First-principles data

We ran DFT-r2SCAN on Vac_O⁰ in monoclinic disilver carbonate (oxygen-rich environment, lattice site 4f at (x, y, z) = (0.29, 0.63, 0.41)) and found that its unrelaxed formation energy is 4.15 eV and its change of net moment is 0.0 μB.
When MnGaMoO6 in P42nm is calculated with r²SCAN+U, the mean Bader basin volume (Mn) is 6.8 Å³, the mean Bader basin volume (Ga) is 6.8 Å³, the mean Bader basin volume (Mo) is 9.2 Å³ and the mean Bader basin volume (O) is 11.4 Å³.
We ran DFT-r2SCAN on Sr3OS2 in P-3m1 and found that its shear modulus is 34.6 GPa, its Young's modulus is 87.2 GPa, its Poisson ratio is 0.26, its density is 4.00 g/cm³, its hydrostatic bulk modulus is 60.5 GPa and its universal anisotropy index is 0.32.
We ran r²SCAN + spin-orbit coupling on K2TeF6 in P4_2/mnm and found that its valence spin splitting is 0.00 meV, its valence spin splitting coefficient α is 0.00 eV Å, its conduction spin splitting is 0.00 meV and its conduction spin splitting coefficient α is 0.00 eV Å.
We ran vdW-DF3-opt2 on tantalum tungsten tin selenide (Ta2WSnSe8) in P3m1 and found that its energy of formation is -0.51 eV per atom.
When CmO(OH) in P2_1/m is calculated with DFT-r2SCAN, the mean Bader basin volume (Cm) is 17.5 Å³, the mean Bader basin volume (O) is 14.5 Å³ and the mean Bader basin volume (H) is 2.8 Å³.
We ran DFT-r2SCAN on scandium indium tin nitride (Sc4InSnN) in Cmcm and found that its mean Bader charge (Sc) is 1.52 e, its mean Bader charge (In) is -2.04 e, its mean Bader charge (Sn) is -2.06 e and its mean Bader charge (N) is -2.00 e.
We ran DFT-r2SCAN on intermetallic Ti6NbMo2 in P-3m1 and found that its mean spins with what they induce (Nb) is 0.29 μB.
We ran r²SCAN+rVV10 on intermetallic Ba2AgAuBi2 in P-6m2 and found that its energy of formation is -0.85 eV per atom.
When Ni on Nb's site in SnNb2O6 in C2/c is calculated with DFT-HSE06 (remark: further charges may be stable), the transition level above valence band (-2/-3) is 0.46 eV and the transition level below conduction band (-2/-3) is 2.04 eV.
We ran DFT-r2SCAN on sodium tin fluoride (NaSnF5) in C2/c and found that its energy of formation is -2.83 eV per atom.
We ran BEEF-vdW on intermetallic Ba6Sr8Ni(11-20) in R-3 (11.3 Å thick) and found that its density of states within about 0.2 eV of the Fermi level is 1.377 states/eV per atom.